DFT results

Within DFT (r2SCAN), MgVIr2 in P4/mmm is found to have an average spin moment ms per V site including the moments it induces of 0.68 Bohr magnetons.
Within DFT (r2SCAN), trigonal AcTl3As2O6 in P-3m1 is found to have an average Bader volume of Tl of 29.5 Å³, an average Bader volume of Ac of 20.7 Å³, an average Bader volume of As of 19.8 Å³ and an average Bader volume of O of 15.3 Å³.
Zn3In2Te6 in R3 (at 300 K) was studied in r²SCAN+rVV10, where its phonon frequency at which cumulative κ_lat reaches 50% of the total equals 25 cm-1 and its phonon frequency at which cumulative κ_lat reaches 90% of the total equals 52 cm-1.
rhombohedral Cr2ScBiO6 in R3 was studied in r²SCAN+U, where its formation enthalpy equals -2.45 eV per atom.
SrPdSi2 in Cmcm was studied in rev-vdW-DF2, where its theoretical bandgap energy equals 0.00 eV.
tetragonal PtCaSi3 in I4mm was studied in DFT (r2SCAN), where its resistivity at room temperature with current parallel to a equals 22 μΩ·cm and its resistivity ρc at room temperature equals 28 μΩ·cm.
Within DFT (r2SCAN), a dilute B solute on Ge's site in Sn3Ge in P-4m2 (remark: with a chemical potential of 0.0 eV for the replaced atom) is found to have a solution enthalpy referenced to the pure solute element of 1.48 eV.
BiFeCr2O8 in C2/m was studied in DFT (r2SCAN), where its Curie temperature equals 246 K, its T_MFA equals 386 K, its Weiss temperature equals -199 K and its magnon stiffness equals 1050 meV Å².
Within r²SCAN+U+rVV10 shifted to the HSE06 gap, KPb2CrBr8 in P2/m is found to have a theoretical excess of the optical onset over the energy gap of 0.16 eV, a photon energy at which the direct absorption coefficient reaches 10 μm⁻¹ of 2.97 eV, a direct contribution to the absorption coefficient at 589 nm of 0.00 per μm and a η_max of an ideal 0.5 μm thick solar cell (direct transitions only) of 12.7 %.
Within DFT (r2SCAN), Sr4MgSiTe2Se in P63/mmc is found to have a ρ_calc of 4.18 g cm⁻³, an energy above the convex hull of competing phases of 42 meV atom⁻¹ and an E_coh per atom of 3.84 eV per atom.
Within DFT (PBEsol), cubic Sc3CdN in Pm-3m (lattice fixed to that of MgSc3N) is found to have a lowest q = 0 optical phonon frequency ν_opt (minus sign if imaginary) of 130.3 cm-1.
Ca3Pd2Au2Ge4 in Immm was studied in DFT (r2SCAN), where its absorptive part of the interband relative permittivity at 0.5 eV equals 44, its absorptive part of the interband relative permittivity at 0.75 eV equals 37, its absorptive part of the interband relative permittivity at 1 eV equals 29, its absorptive part of the interband relative permittivity at 1.25 eV equals 26, its absorptive part of the interband relative permittivity at 1.5 eV equals 18 and its absorptive part of the interband relative permittivity at 2 eV equals 9.2.